We ran r2SCAN meta-GGA on Ca(IO3)2 in C2/c and found that its cell volume is 591.5 Å³ and its number of formula units Z is 4.
We ran r2SCAN meta-GGA on Ce3O8Th in Pm-3m and found that its cell volume is 164.6 Å³ and its number of formula units Z is 1.
We ran DFT (PBE) on Na2Zn3As2Te in P63mc and found that its conventional cell volume is 381.8 Å³ and its number of formula units Z is 2.
When sulphur in R-3m is calculated with PBE+D4, the conventional cell volume (hexagonal axes, 3 atoms) is 49.37 Å³.
When aluminum monoselenide in R-3m is calculated with SCAN+rVV10, the unit-cell volume (hexagonal axes, 12 atoms) is 301.2 Å³.
We ran r2SCAN meta-GGA on BaAg(CN)3 in P21/m and found that its unit cell volume (16 atoms) is 331.8 Å³.
When Na2Nb3O9Tl in P3c1 is calculated with r²SCAN+rVV10, the volume of the unit cell (Z = 2) is 378.3 Å³ and the volume per atom is 12.61 Å³.
We ran DFT (PBE) on zinc metasilicate in Ibam and found that its unit cell volume is 576.9 Å³ and its number of atoms in the cell is 40.
We ran r2SCAN meta-GGA on Cs2NpO12Pa3 in R-3m and found that its unit-cell volume (hexagonal axes, Z = 3) is 1090 Å³.
We ran DFT (PBEsol) on Al2As6Ga3In3P2 in C2 and found that its unit cell volume (32 atoms) is 766.9 Å³.
When Cs2TiO3 in Cmcm is calculated with r²SCAN+rVV10, the unit cell volume (Z = 4) is 548.6 Å³.
When CdSnTe2 in R-3m is calculated with DFT (PBEsol), the volume of the unit cell (hexagonal axes) is 347.3 Å³ and the number of atoms in the cell is 12.
We ran rVV10 on hexagonal AlCe3 and found that its cell volume V (8 atoms) is 213.4 Å³ and its volume per atom is 26.68 Å³.
We ran HSE06 hybrid DFT on Ba4BrSbTe2 in I4/mmm and found that its unit cell volume (Z = 2) is 690.4 Å³.
When Pb3SSeTe in Imm2 is calculated with DFT (PBEsol), the unit cell volume (Z = 2) is 349.1 Å³.
When PbSe3Sn2 in Immm is calculated with DFT-LDA, the conventional cell volume (12 atoms) is 316.2 Å³.
When As2BaMg in P-6m2 is calculated with OFR2, the conventional cell volume is 109.3 Å³, the number of formula units Z is 1 and the volume per atom is 27.32 Å³.
When WB2 in R-3m is calculated with r2SCAN meta-GGA, the conventional cell volume (hexagonal axes) is 164.3 Å³, the number of formula units Z is 6 and the volume per atom is 9.127 Å³.
We ran PET-OMat-S (machine-learned potential) on Y3Cu3Al2In in Amm2 and found that its unit-cell volume (Z = 2) is 356.7 Å³.
We ran r2SCAN meta-GGA on GeLi3 in Fm-3m and found that its cell volume V (Z = 4) is 238.2 Å³ and its volume per atom is 14.89 Å³.
When Si2N2O in Cmc21 is calculated with PBEsol+D3, the unit cell volume is 233.4 Å³, the number of formula units Z is 4 and the volume per atom is 11.67 Å³.
We ran DFT (PBE) on FeNiTe2 in P-3m1 and found that its cell volume is 73.91 Å³, its number of atoms in the cell is 4 and its volume per atom is 18.48 Å³.
When Ge2N4Si in Imma is calculated with DFT (PBEsol), the cell volume V (28 atoms) is 264.5 Å³.
When GeSi5C2 in Pmm2 is calculated with HSE06 hybrid DFT, the volume of the unit cell (8 atoms) is 118.5 Å³ and the volume per atom is 14.81 Å³.